We ran GGA-PBEsol on Ba4CuAgSc2O8 (I4/mmm) and found that its cell volume V is 595.1 Å³ and its number of atoms in the cell is 32. When double perovskite WZnBa2O6 is calculated with MACE-MPA-0 (machine-learned potential), the unit cell volume (40 atoms) is 563.2 Å³ and the volume per atom is 14.08 Å³. We ran PET-OMat-S (machine-learned potential) on NiLaGe (P63/mmc, hexagonal) and found that its conventional cell volume (Z = 2) is 127.9 Å³. We ran r2SCAN+U on Al2MnSiO6 (C2, monoclinic) and found that its cell volume is 404.4 Å³ and its number of formula units Z is 4. We ran GGA-PBEsol on WC (P63mc, hexagonal) and found that its cell volume is 199.4 Å³ and its number of formula units Z is 8. We ran GGA-PBEsol on ScYN2 (R-3m, rhombohedral) and found that its unit cell volume (hexagonal axes) is 152.4 Å³ and its number of formula units Z is 3. We ran HSE06+D3 on AlZn2CuTe4 (I-42m, tetragonal) and found that its cell volume (Z = 2) is 430.6 Å³. We ran HSE on Ga2In2S5Se (C2, monoclinic) and found that its unit cell volume (20 atoms) is 413.1 Å³.